According to HSE06, monoclinic InGaBAlP4 [Pm] (-2.4% uniaxial deformation along [001]) has a maximum first-shell bond length around phosphorus of 2.490 Å and an average transverse strain of 0.649 %.

At the HSE06 level, monoclinic BaSeP2O8 [C2/m] (ε_biax = -1.5% in the (001) plane) shows a maximum first-shell bond length around phosphorus of 1.551 Å and a strain along the (001) plane normal of 0.972 %.